Simulation summary

[DFT-r2SCAN] Sr₂IrPt₃Ga₄ (space group P-4m2): formation energy = -0.88 eV atom⁻¹
[r²SCAN with spin–orbit coupling] In₃GaP₄ (space group P-43m): Seebeck coefficient at zero doping and T = 900 K = -392 uV/K
[optB88-vdW] LaYZn₂Ga₂ (space group P-3m1), on the lattice of SrYZn2Ga2: calculated VBM–CBM gap = 0.00 eV
[optB88-vdW] Nb₂Pt₃S₈Se₂ (space group P-3m1), Va_Se⁰ center, 45-atom cell, from the pure elements (remark: doubtful: it includes the strain energy of another functional's geometry): defect formation energy = 1.37 eV
[DFT-PBEsol] A15 Ti₃Sb: formation energy = -0.44 eV atom⁻¹
[r²SCAN+rVV10 with HSE06 band edges] R-3m RbErO2(10-14) on R3m GeTe(11-20), fit 2 (remark: 4f levels left out): VBO (RbErO₂ − GeTe) = -2.25 eV
[DFT-HSE06] zinc-blende GaP, Si_Ga-Va_P complex (remark: Si_Ga–v_P can rearrange into a lower defect; v_P can rearrange into a lower defect): binding energy Eb ((Si_Ga-Va_P)²⁺ formed from Si_Ga⁺ + Va_P⁺, > 0 is attractive) = -0.26 eV, binding energy Eb ((Si_Ga-Va_P)⁰ formed from Si_Ga⁺ + Va_P⁻, > 0 is attractive) = 0.37 eV, binding energy Eb ((Si_Ga-Va_P)⁻ formed from Si_Ga⁺ + Va_P²⁻, > 0 is attractive) = 0.99 eV
[DFT-r2SCAN] La2RuAg (space group Amm2): bare intraband plasma frequency ħω_p = 3.49 eV, unscreened plasma energy (minimum over polarisation directions) = 3.35 eV, energy of the lowest plasmon mode = 10.92 eV, localised surface plasmon Q factor (−ε1/ε2) for 633 nm light = 0.09, solar absorptivity of the opaque material = 43 %, visible transmittance T_vis at a film thickness of 10 nm = 25 %
[HSE06 with spin–orbit coupling] YAgCr2O8 (space group I-4), electrons: 300 K Seebeck coefficient when doped to 1e+18 carriers per cubic centimeter = -594 uV/K, 300 K Seebeck coefficient when doped to 1e+19 carriers per cubic centimeter = -396 uV/K, 300 K Seebeck coefficient when doped to 1e+20 carriers per cubic centimeter = -202 uV/K, 300 K Seebeck coefficient when doped to 1e+21 carriers per cubic centimeter = -52 uV/K
[HSE06 with spin–orbit coupling] Ba₆OSe₃S₂ (space group C2/m), valence-band holes: (S²σ/τ)_max at T = 300 K subject to abs(S) ≥ 100 μV/K = 7.8 ×10¹⁰ W/(m K² s)
[DFT-r2SCAN] Ag₂BiZnF₈ (space group P2/m): rigidity modulus = 16.3 GPa, Young modulus = 42.4 GPa, Poisson's ratio = 0.30, crystallographic density Dx = 6.30 g/cm³, K = 17.3 GPa, universal anisotropy factor AU = 6.7
[DFT-r2SCAN] Ba2PtAu3Ga4 (space group P-4m2): n(Ga 4s) per atom summed over filled states = 1.5, EF-referenced center of mass of the occupied Ga 4s partial DOS = -6.17 eV, n(Ga 4p) per atom summed over filled states = 2.4, EF-referenced center of mass of the occupied Ga 4p partial DOS = -3.00 eV
[PBEsol+D3(BJ)] KGdSSe (space group R3m): highest spin moment of any atom = 7.089 μ_B
[DFT-r2SCAN] Ca2SeS (space group P4/mmm), at 600 K: lattice thermal conductivity along the a axis = 6.0 W/m-K, κ_lat (b axis) = 6.0 W/m-K, lattice thermal conductivity κl in the c direction = 5.0 W/m-K
[r²SCAN+U] FeAu₂InO₆ (space group C2/c): electron effective mass m* = 1.50 mₑ
[DFT-r2SCAN] Zr₂Si (space group I4/mcm), -1.2% uniaxial strain along [110]: average strain perpendicular to the loading direction = 0.282 %
[DFT-r2SCAN] Pt₈Si (space group I4/mmm): volume-normalized absorption cross section of a small nanosphere in water (400–700 nm) = 13 μm²/μm³, volume-normalized absorption cross section of a small nanosphere in water (700–1350 nm) = 3.3 μm²/μm³
[DFT-r2SCAN] Ta₂W₃Si₁₀ (space group C2/m): net spin moment = 0.00 Bohr magnetons per atom
[the study of a defect (r²SCAN, against HSE06's band edges)] YBiO₃ (space group R3c), Znᵢ center: defect formation energy at mid-gap under the most favorable growth conditions = 2.31 eV, energy to form the interstitial from its elemental reservoir at a mid-gap Fermi level = 1.25 eV
[r²SCAN+rVV10] C7H7N5O3 (space group P-1): energy above the convex hull = 154 meV/atom, cohesive energy Ec = 5.02 eV atom⁻¹, crystallographic density Dx = 1.92 g/cm³
[AK13] Cs₂NaNF₆ (space group Fm-3m): electron effective mass m* = 3.88 mₑ
[DFT-r2SCAN] HfPtZn₂ (space group Cmcm): n(Hf 5d) per atom summed over filled states = 3.3, EF-referenced center of mass of the occupied Hf 5d partial DOS = -2.51 eV, n(Pt 5d) per atom summed over filled states = 9.1, EF-referenced center of mass of the occupied Pt 5d partial DOS = -3.87 eV, n(Zn 3d) per atom summed over filled states = 9.9, EF-referenced center of mass of the occupied Zn 3d partial DOS = -7.46 eV
[HSE06+BSE] ScVCr2O6 (space group R3) (remark: not the ground state): EB of the lowest-lying direct exciton = 2.318 eV
[DFT-r2SCAN] Ba2Au5Ga5 (space group Amm2): L* = 82, CIELAB a* = -1, CIE b* = 3, CIE 1976 a,b chroma = 3